First-principles data

tsumgallite (HGaO2) was studied in GGA-PBE, where its volume of the conventional unit cell equals 136.7 Å³ and its number of atoms in the cell equals 16.

orthorhombic Cu1 I2 Rb3 (space group Immm, no. 71) was studied in r²SCAN, where its unit-cell volume equals 586.1 Å³ and its number of atoms in the cell equals 12.

tetragonal Al2 Ga1 In1 Sb4 (space group P-4m2, no. 115) was studied in GGA-PBEsol, where its unit-cell volume equals 241.6 Å³ and its number of formula units Z equals 1.

Within GGA-PBEsol, rock-salt HfN (space group Fm-3m) is found to have a conventional cell volume (8 atoms) of 91.23 Å³.

Within r²SCAN, TiPtGe2 (space group Pmc21) is found to have a unit cell volume (Z = 2) of 133.6 Å³.

monoclinic Au1 Ga1 Sr2 (space group P21/m, no. 11) was studied in r²SCAN, where its unit cell volume (Z = 2) equals 243.4 Å³.

orthorhombic Cl2 Cs2 F2 Pd1 (space group Cmmm, no. 65) was studied in r²SCAN+rVV10, where its volume of the unit cell equals 379.8 Å³ and its number of atoms in the cell equals 14.

Within r²SCAN, CuAl2-type Ta2Ni (space group I4/mcm, no. 140) is found to have a unit cell volume of 185.0 Å³ and a number of formula units Z of 4.

trigonal Al2 N3 Ti4 (space group P-3m1, no. 164) was studied in r²SCAN, where its cell volume (9 atoms) equals 107.5 Å³.

orthorhombic Au1 Cd2 Cu1 Pb2 (space group F222, no. 22) was studied in PET-OMAD-S (machine-learned potential), where its unit cell volume (Z = 4) equals 523.7 Å³.

hexagonal trinickel aluminide (space group P63/mmc, no. 194) was studied in GGA-PBEsol, where its unit cell volume equals 87.31 Å³, its number of atoms in the cell equals 8 and its volume per atom equals 10.91 Å³.

Within PET-MAD-S 1.6 (machine-learned potential), trigonal Hg2 S1 Se1 (space group P3m1, no. 156) is found to have a unit cell volume of 223.5 Å³ and a number of formula units Z of 2.

monoclinic Ge2 Li2 S3 (space group C2/m, no. 12) was studied in MS2, where its unit cell volume equals 283.0 Å³ and its number of atoms in the cell equals 14.

orthorhombic Nb2 Ru1 Ta1 W2 (space group Cmmm, no. 65) was studied in GGA-PBEsol, where its cell volume V equals 193.5 Å³ and its number of atoms in the cell equals 12.

cubic La1 Nb1 O6 Sr2 (space group Fm-3m, no. 225) was studied in AM05, where its conventional cell volume (40 atoms) equals 637.9 Å³.

Cs2Cd3Te4 (space group P42/nnm) was studied in r²SCAN+rVV10, where its cell volume V equals 673.2 Å³, its number of atoms in the cell equals 18 and its volume per atom equals 37.40 Å³.

Within r²SCAN, WIr5Ga4 (space group P4/mmm) is found to have a cell volume of 140.6 Å³ and a number of formula units Z of 1.

Within r²SCAN+rVV10, Fe3Te (space group Pmmn) is found to have a unit cell volume (Z = 2) of 135.5 Å³ and a volume per atom of 16.94 Å³.

Within r²SCAN, monoclinic I1 Mg2 N1 (space group P21/c, no. 14) is found to have a conventional cell volume of 366.4 Å³, a number of atoms in the cell of 16 and a volume per atom of 22.90 Å³.

Within r²SCAN, Ru2PdAl3 (space group P4/mmm) is found to have a volume of the conventional unit cell of 81.24 Å³ and a number of formula units Z of 1.

Within PET-OMat-S (machine-learned potential), In3As2Sb (space group P3m1) is found to have a unit-cell volume of 383.3 Å³, a number of atoms in the cell of 12 and a volume per atom of 31.94 Å³.

Within r²SCAN+rVV10, monoclinic C12H8Cl2N2O2Os (space group Pc, no. 7) is found to have a volume of the conventional unit cell (54 atoms) of 653.9 Å³.

rhombohedral Ag2 Al1 Zn3 (space group R-3m, no. 166) was studied in HSE, where its volume of the conventional unit cell (hexagonal axes, Z = 3) equals 288.0 Å³.

AgBSn (space group P63/mmc) was studied in PET-OMAD-S (machine-learned potential), where its unit-cell volume equals 105.2 Å³ and its number of formula units Z equals 2.

tetragonal Al1 Ga4 Ni3 Y2 (space group P-4m2, no. 115) was studied in r²SCAN, where its cell volume equals 165.6 Å³, its number of formula units Z equals 1 and its volume per atom equals 16.56 Å³.

orthorhombic Ba1 Pb3 S4 (space group Cmmm, no. 65) was studied in PET-OMat-S (machine-learned potential), where its unit cell volume (16 atoms) equals 459.6 Å³.

Within DFT-LDA, rock-salt yttrium monotelluride (space group Fm-3m, no. 225) is found to have a unit-cell volume (Z = 4) of 218.9 Å³.

Within r²SCAN, monoclinic La1 Na2 Sc1 Te4 (space group P2/m, no. 10) is found to have a unit cell volume (Z = 1) of 256.1 Å³.

Within GGA-PBEsol, monoclinic aluminium bromide (space group P21/c, no. 14) (remark: it relaxed far from the starting structure) is found to have a cell volume V (Z = 4) of 628.3 Å³.

Within revPBE+D3, Au (space group Fm-3m) is found to have a cell volume V (4 atoms) of 67.80 Å³ and a volume per atom of 16.95 Å³.

Within GGA-PBE, triclinic O12 Y4 Zr3 (space group P-1, no. 2) is found to have a unit cell volume (Z = 1) of 255.9 Å³ and a volume per atom of 13.47 Å³.

hexagonal Au1 Na1 Te1 (space group P63/mmc, no. 194) was studied in PET-OMAD-S (machine-learned potential), where its cell volume V equals 157.1 Å³ and its number of formula units Z equals 2.